Simulation summary

r²SCAN+U run on KWF₆ (space group Immm) finished: net spin moment = 0.1 μ_B/atom
DFT (r2SCAN) run on Hf₄NiIr (space group F4̄3m) finished: net spin moment = 0.0 μ_B/atom
DFT (r2SCAN) run on SmMg₂Ga₄ (space group Immm) (remark: 4f moments left out) finished: net spin moment = 0.0 μ_B/atom
r²SCAN+rVV10 run on LaNpBr6 (space group P-6) finished: net spin moment = 0.0 μ_B/atom
r²SCAN+U run on AgCu₃Ni₄O₁₂ (space group Im3̄) finished: net spin moment = 0.1 μ_B/atom
hybrid DFT (HSE06) run on Y₃GeSi₄ (space group Amm2) finished: net spin moment = 0.0 μ_B/atom
BEEF-vdW run on A15 Nb₃Al finished: net spin moment = 0.0 μ_B/atom
DFT (r2SCAN) run on Zr4TlC3 (space group R-3m) finished: net spin moment = 0.0 μ_B/atom
DFT (r2SCAN) run on CdHf₂O₅ (space group Cc) finished: net spin moment = 0.0 μ_B/atom
optB88-vdW run on Mn2Au3Al (space group P4mm) finished: net spin moment = 1.3 μ_B/atom
DFT (r2SCAN) run on BeZnSn₂As₄ (space group I4̄) finished: net spin moment = 0.0 μ_B/atom
DFT (r2SCAN) run on CrFe₃Si₄ (space group R3) (remark: the magnetic order is undecided) finished: net spin moment = 0.0 μ_B/atom